Calculated properties

Zr<sub>6</sub>Ti<sub>12</sub>O (zirconium titanium oxide) (R-3m, no. 166)
functional: r2SCAN
unit cell volume (hexagonal axes): 1055 Å³
number of formula units Z: 3
volume per atom: 18.51 Å³